Calculated properties

* tetragonal CaPbZr2O6 in P4mm, tetragonal: GGA-PBEsol volume of the conventional unit cell (10 atoms) 142.3 Å³
* rhombohedral Hf2Ti2CN3 in R3m, rhombohedral: GGA-PBE volume of the conventional unit cell (hexagonal axes, Z = 3) 261.7 Å³
* rhombohedral BaCa2Zn3O3S3 in R3, rhombohedral: LC-ωPBE volume of the conventional unit cell (hexagonal axes) 655.3 Å³, number of atoms in the cell 36, volume per atom 18.20 Å³
* WNbMoAl in P4mm: HSEsol volume of the conventional unit cell (Z = 1) 63.05 Å³, volume per atom 15.76 Å³
* monoclinic Nb2Te2S in P21/m, monoclinic: r²SCAN volume of the conventional unit cell (10 atoms) 231.0 Å³, volume per atom 23.10 Å³
* orthorhombic PbPtO3 in Cmcm, orthorhombic: r²SCAN volume of the conventional unit cell 262.0 Å³, number of formula units Z 4
* tetragonal ReAlSn in I4mm, tetragonal: GGA-PBEsol volume of the conventional unit cell (Z = 2) 97.32 Å³
* rhombohedral SrBaBr2 in R-3m, rhombohedral: r2SCAN-L volume of the conventional unit cell (hexagonal axes) 560.8 Å³, number of formula units Z 3
* monoclinic Cd7NiO8 in Cm, monoclinic: PBE+U volume of the conventional unit cell 523.2 Å³, number of atoms in the cell 32
* In2GeBi2 in C2/m: GGA-PBEsol volume of the conventional unit cell 533.5 Å³, number of formula units Z 4
* tetragonal Rb2TlCl5 in I4mm, tetragonal: PET-MAD-S 1.6 (machine-learned potential) volume of the conventional unit cell 541.7 Å³, number of atoms in the cell 16, volume per atom 33.85 Å³
* hcp Sc in P63/mmc: BEEF-vdW volume of the conventional unit cell 48.84 Å³, number of atoms in the cell 2
* rhombohedral Sc6TeS12 in R-3, rhombohedral: r²SCAN volume of the conventional unit cell (hexagonal axes, Z = 3) 1190 Å³, volume per atom 20.87 Å³
* WRh5 in Amm2: GGA-PBEsol volume of the conventional unit cell (Z = 2) 165.7 Å³, volume per atom 13.81 Å³
* monoclinic La4S2TeSeH4 in C2/m, monoclinic: GGA-PBEsol volume of the conventional unit cell (Z = 2) 452.0 Å³, volume per atom 18.83 Å³
* D03 TaW3: GGA-PBEsol volume of the conventional unit cell 257.4 Å³, number of formula units Z 4, volume per atom 16.09 Å³
* cubic W3Pb in Pm-3n, cubic: PET-OMat-S (machine-learned potential) volume of the conventional unit cell (Z = 2) 141.1 Å³
* tetragonal BaSrCo4P8 in P4/mmm, tetragonal: SevenNet-l3i5 (machine-learned potential) volume of the conventional unit cell (14 atoms) 238.8 Å³, volume per atom 17.06 Å³
* rhombohedral CaCu4As2 in R-3m, rhombohedral: SOGGA volume of the conventional unit cell (hexagonal axes, Z = 3) 321.7 Å³
* Sn2GeSi9 in P31m: r²SCAN volume of the conventional unit cell 270.1 Å³, number of atoms in the cell 12, volume per atom 22.50 Å³
* trigonal Bi4As2O3 in P-3m1, trigonal: r2SCAN+D3(BJ) volume of the conventional unit cell (Z = 1) 183.2 Å³
* Y4CuTe3 in Cmmm: r2SCAN+rVV10 volume of the conventional unit cell 444.0 Å³, number of formula units Z 2, volume per atom 27.75 Å³
* cubic WV2 in Fd-3m, cubic: r²SCAN volume of the conventional unit cell (Z = 8) 338.3 Å³, volume per atom 14.09 Å³
* monoclinic WNb3S7Te in Pm, monoclinic: rev-vdW-DF2 volume of the conventional unit cell 241.0 Å³, number of atoms in the cell 12, volume per atom 20.08 Å³
* tetragonal SrAgZnGe2 in I-4m2, tetragonal: GGA-PBEsol volume of the conventional unit cell (10 atoms) 202.6 Å³
* tetragonal Cu2TlAlS4 in I-4, tetragonal: SevenNet-l3i5 (machine-learned potential) volume of the conventional unit cell 331.6 Å³, number of atoms in the cell 16
* trigonal CsAgRuCl6 in P312, trigonal: GGA-PBEsol volume of the conventional unit cell 280.3 Å³, number of formula units Z 1
* orthorhombic La5Si2As2 in Cmce, orthorhombic: r2SCAN+rVV10 volume of the conventional unit cell 996.8 Å³, number of atoms in the cell 36
* tetragonal Nd2Cu2Hg in P4/mbm, tetragonal: r²SCAN volume of the conventional unit cell 224.7 Å³, number of formula units Z 2
* tetragonal NiAsO4 in I41md, tetragonal: GGA-PBEsol volume of the conventional unit cell (Z = 4) 222.4 Å³, volume per atom 9.268 Å³
* MgHg4Se2Te3 in R3m: GGA-PBEsol volume of the conventional unit cell (hexagonal axes) 958.2 Å³, number of formula units Z 3, volume per atom 31.94 Å³
* hexagonal CaPtP in P-6m2, hexagonal: r²SCAN volume of the conventional unit cell 59.70 Å³, number of formula units Z 1